DFT results

Compound & Space group & Functional & Result \\
\hline
LaGeF7 & P21/c & r²SCAN & conventional cell volume (36 atoms) 529.2 Å³; volume per atom 14.70 Å³ \\
intermetallic La$_{3}$Mg$_{5}$ScGa$_{6}$ & F222 & MACE-MPA-0 (machine-learned potential) & unit cell volume (Z = 4) 1413 Å³ \\
scandium vanadium carbide Sc$_{3}$V$_{7}$C$_{8}$ & I4/m & r²SCAN & unit-cell volume 1571 Å³; number of atoms in the cell 144 \\
intermetallic Ce$_{2}$CuGa$_{3}$ & P3m1 & r²SCAN & volume of the conventional unit cell (Z = 1) 131.4 Å³; volume per atom 21.90 Å³ \\
actinium copper arsenide AcCuAs$_{2}$ & P2$_{1}$/m & r²SCAN+rVV10 & cell volume V 179.3 Å³; number of atoms in the cell 8 \\
scandium tin hydride ScSnH & P-6m2 & r²SCAN & volume of the unit cell 48.84 Å³; number of atoms in the cell 3 \\
Sn5C3 & P-43m & PET-MAD-S 1.6 (machine-learned potential) & unit cell volume 161.5 Å³; number of atoms in the cell 8 \\
palladium gallium oxide PdGaO$_{2}$ & R-3m & r²SCAN+rVV10 & volume of the conventional unit cell (hexagonal axes, 12 atoms) 133.9 Å³; volume per atom 11.16 Å³ \\